DFT results

compound, symmetry, method, remark, result
La2InTe, Cmcm, r²SCAN, "without scattering by electrons; metallic, and in good metals electrons carry most of the heat; the lattice part leaves out scattering by electrons, so may be too high", "a-axis lattice thermal conductivity at 300 K (r2SCAN, phonon BTE) 8.22 W m-1 K-1; BTE-calculated b-direction phonon thermal conductivity κ_ph at 300 K in r2SCAN 2.86 W m-1 K-1; κ_L,c(300 K) from DFT (r2SCAN) + phonon BTE 8.37 W m-1 K-1; direction-averaged phonon thermal conductivity of the isotopically pure crystal at 300 K from the Boltzmann transport equation with r2SCAN 6.54 W m-1 K-1; lattice thermal conductivity along the most conductive direction at 300 K (BTE, r2SCAN) 8.37 W m-1 K-1"
SrPb4Se5, R-3m, r2SCAN+rVV10, -, "a-axis lattice thermal conductivity at 300 K (r2SCAN, phonon BTE) 1.01 W m-1 K-1; BTE-calculated b-direction phonon thermal conductivity κ_ph at 300 K in r2SCAN 1.01 W m-1 K-1; κ_L,c(300 K) from DFT (r2SCAN) + phonon BTE 0.94 W m-1 K-1; phonon mean free path at which the normalized cumulative κ_L reaches 0.5 (BTE with r2SCAN, T = 300 K) 10.4 nm; direction-averaged phonon thermal conductivity of the isotopically pure crystal at 300 K from the Boltzmann transport equation with r2SCAN 0.99 W m-1 K-1; four-phonon scattering rate of heat-carrying phonons normalized to their total rate at 300 K (Boltzmann equation, r2SCAN functional) 12.4 %"